At the r2SCAN+rVV10 level, Bi₄In₃Ba₂ in Cmce, #64 shows a cell volume V of 1200 Å³ and a number of atoms in the cell of 36.
According to PBEsol, CdGeAs2 in Cm has a unit cell volume of 205.8 Å³ and a number of atoms in the cell of 8.
At the r2SCAN level, Mo₃V₄Zr in P4/mmm, #123 shows a unit-cell volume (8 atoms) of 120.8 Å³.
At the PBE0 level, LiOH in Ama2 shows a cell volume of 92.69 Å³, a number of formula units Z of 4 and a volume per atom of 7.724 Å³.
At the r2SCAN level, Co₄Y₂Si₃P in P4mm, #99 shows a cell volume (Z = 1) of 142.7 Å³.
According to r2SCAN, HfNbN2 in R-3m has a unit cell volume (hexagonal axes, 12 atoms) of 134.4 Å³.
At the HSE06 level, OsNaCsO₄ in I4̄, #82 shows a cell volume V of 336.6 Å³, a number of atoms in the cell of 14 and a volume per atom of 24.04 Å³.
According to LDA, Pt in Fm-3m has a volume of the unit cell (4 atoms) of 59.39 Å³ and a volume per atom of 14.85 Å³.
At the SevenNet-l3i5 (machine-learned potential) level, BaSrHfZrO6 in Cm shows a conventional cell volume of 292.9 Å³ and a number of atoms in the cell of 20.
At the r2SCAN level, Sc₃Y₂N₅ in R3̄m, #166 shows a volume of the unit cell (hexagonal axes) of 381.9 Å³ and a number of atoms in the cell of 30.
According to r2SCAN, AlCoPr₂O₆ in P2₁/c, #14 has a volume of the unit cell (Z = 2) of 215.6 Å³.
According to PBE+U, Co₂Sr₂O₅ in Cc, #9 has a unit cell volume (36 atoms) of 493.6 Å³.
At the r2SCAN0 level, calcium hexafluoroplumbate in Fm3̄m, #225 shows a unit cell volume (32 atoms) of 629.4 Å³.
At the r2SCAN level, MgZn2Ga2O6 in R3m shows a unit cell volume (hexagonal axes) of 364.4 Å³ and a number of atoms in the cell of 33.
According to PBEsol, SnTiHfO₆ in P312, #149 has a conventional cell volume (Z = 1) of 102.8 Å³ and a volume per atom of 11.42 Å³.
According to r2SCAN, CeAu2Al in Fm-3m (remark: doubtful) has a volume of the unit cell (Z = 4) of 338.2 Å³ and a volume per atom of 21.14 Å³.
At the SCAN+rVV10 level, ordered Sn₁.₅Si₁.₅C in P3m1, #156 shows a conventional cell volume (8 atoms) of 145.6 Å³.
According to BEEF-vdW, Hf3Rh in Fm-3m has a unit cell volume of 310.1 Å³ and a number of atoms in the cell of 16.
According to r2SCAN, Al₂ReNbLi₂ in P4/nmm, #129 has a unit cell volume (12 atoms) of 203.6 Å³ and a volume per atom of 16.97 Å³.
According to r2SCAN, NaTaN2 in P41212 has a unit cell volume of 253.4 Å³ and a number of atoms in the cell of 16.
According to WC, Hf₂LaKO₆ in Amm2, #38 has a volume of the conventional unit cell (20 atoms) of 273.6 Å³.
At the TM level, Ra₂NaO₆I in Fm3̄m, #225 shows a volume of the conventional unit cell (40 atoms) of 605.2 Å³.
At the EAM (force field) level, Pd₅Ag₃ in Imm2, #44 shows a volume of the unit cell of 247.6 Å³ and a number of atoms in the cell of 16.
According to r2SCAN, sodium hydrosulfide in P2₁3, #198 has a cell volume (Z = 4) of 206.3 Å³.
At the PET-OMat-S (machine-learned potential) level, chalcopyrite-type zinc silicon phosphide shows a unit cell volume (16 atoms) of 309.0 Å³.
At the PBEsol level, SnRu₂Mg₂ in P4/mbm, #127 shows a unit cell volume (10 atoms) of 179.7 Å³ and a volume per atom of 17.97 Å³.
According to PET-OMat-S (machine-learned potential), Ni₃Ba₂Sb₂O₂ in I4/mmm, #139 (remark: doubtful: it relaxed to a cell whose proportions differ from the given one's by over 8%) has a volume of the unit cell (18 atoms) of 361.5 Å³ and a volume per atom of 20.08 Å³.
According to rev-vdW-DF2, V₂W₂STe₇ in P3m1, #156 has a unit cell volume of 290.9 Å³ and a number of formula units Z of 1.
At the PET-OMat-S (machine-learned potential) level, V₂NbZrN₄ in Pmm2, #25 shows a unit cell volume of 80.36 Å³ and a number of atoms in the cell of 8.
At the r2SCAN level, Sr2PtNi3 in R-3m shows a cell volume (hexagonal axes, Z = 3) of 314.2 Å³.
At the r2SCAN+rVV10 level, FrZnAmTe3 in Cmcm shows a unit cell volume (Z = 4) of 898.6 Å³.
According to SevenNet-0 (machine-learned potential), CuCs₂AsCl₆ in Fm3̄m, #225 has a unit cell volume of 1087 Å³ and a number of formula units Z of 4.